DFT results

BaYLiS3 [P21/m]; MACE-MPA-0 (machine-learned potential); shear modulus (VRH average) 26.95 GPa; Young's modulus (Voigt–Reuss–Hill average) 67.68 GPa; Poisson's ratio (Voigt–Reuss–Hill average) 0.256; polycrystalline longitudinal elastic wave velocity vl 4.762 km s⁻¹; polycrystalline transverse sound velocity 2.727 km s⁻¹; elastic Debye temperature θD 307.9 K
ZnAuLa [Pnma, #62]; PET-OMAD-S (machine-learned potential) (remark: doubtful: it relaxed to a cell whose proportions differ from the given one's by over 8%); shear modulus (VRH average) 16.18 GPa; Young's modulus (Voigt–Reuss–Hill average) 45.17 GPa; highest Γ-point phonon frequency of the simulation cell 158.7 1/cm; Poisson's ratio (Voigt–Reuss–Hill average) 0.396; polycrystalline longitudinal elastic wave velocity vl 3.042 km s⁻¹; polycrystalline transverse sound velocity 1.262 km s⁻¹